RbKMgSnTe4 [P422] was studied in PBE0 (remark: doubtful: it includes the strain energy of another functional's geometry), where its energy relative to the I222 order equals 9.974 meV/atom.